Calculated properties

1. tetragonal Bi$_2$O$_3$ (bismuth sesquioxide) [P-42$_1$c]: an optimally tuned hybrid (PBE-based, with a spin-orbit correction) calculated E$_g$^dir − E$_g$ (optimally tuned hybrid) 0.00 eV